{"formula": "double perovskite DySr2SbO6", "xc": "r2SCAN", "percentage change in lattice constant a for a volume change of 1%": 0.31, "Δb/b (%) per 1% ΔV/V": 0.34, "percent expansion of the c axis for 1% volume expansion": 0.33}
{"formula": "WTi", "sg": "Amm2", "xc": "r2SCAN", "percentage change in lattice constant a for a volume change of 1%": 0.32, "Δb/b (%) per 1% ΔV/V": 0.34, "percent expansion of the c axis for 1% volume expansion": 0.34}
{"formula": "AlLaGe", "sg": "I4_1md", "xc": "r2SCAN", "percentage change in lattice constant a for a volume change of 1%": 0.40, "percent expansion of the c axis for 1% volume expansion": 0.20}